Simulation summary

When Au2Ga2SeS3 (space group C2) is calculated with HSE, the computed energy gap is 2.22 eV.

We ran GGA-PBEsol on the barium titanium manganese selenide Ba2TiMnSe6 (space group P-3m1) and found that its formation enthalpy is -1.32 eV/atom.

When the tantalum niobium boride TaNbB2 (space group Amm2) is calculated with r²SCAN, the ω_p is 4.92 eV, the v_F,rms is 7.04 ×10⁵ m/s, the resistivity–mean free path product (ρλ) is 14.7 ×10⁻¹⁶ Ω m², the lowest free-carrier plasma energy is 4.24 eV, the maximum plasma energy ħω_p is 5.27 eV and the ρ_0λ along the best axis is 13.0 ×10⁻¹⁶ Ω m².

We ran G0W0 from PBE on In(OH)3 (space group R-3) (at the r2SCAN geometry) and found that its computed energy gap is 5.26 eV. In the lab, In(OH)3 (Im-3) shows a band gap of 5.15 eV.

When Cs4Rb3AgCl8 (space group C2/m) is calculated with r2SCAN+rVV10, the E_hull is 72 meV per atom, the atomization energy per atom is 3.25 eV/atom and the crystal density is 3.42 g/cm³.

We ran r2SCAN+rVV10 on Tl2TcI2Cl4 (space group C2/m) and found that its VB1–VB2 splitting in the spin channel of the VBM is 0.01 eV.

When Bi-doped NiSi(010)/Si(001) interface (Bi on Si site) (incorporated dose: 1.69x10^14 at/cm2) is calculated with r²SCAN (remark: an idealized interface; this method failed its lab check), the Schottky barrier height for electrons, φ_Bn is 0.33 eV and the hole Schottky barrier height is 0.45 eV.

When the lithium gold selenide Li3AuSe2 (space group Ibam) is calculated with r2SCAN + spin-orbit coupling, the spin-splitting energy ΔE (VB) is 0.00 meV, the spin-splitting parameter α of the valence band is 0.00 eV Å, the spin-splitting energy ΔE (CB) is 0.00 meV and the spin-splitting coefficient α_CB is 0.00 eV Å.